Within r2SCAN meta-GGA, CaNb4O6 [P4/mmm] is found to have a unit cell volume (11 atoms) of 138.8 Å³ and a volume per atom of 12.62 Å³.